Calculated properties

1. ordered Mo₀.₅W₁.₅Ta [P4/mmm]: EAM (force field) unit cell volume 98.74 Å³, number of atoms in the cell 6, volume per atom 16.46 Å³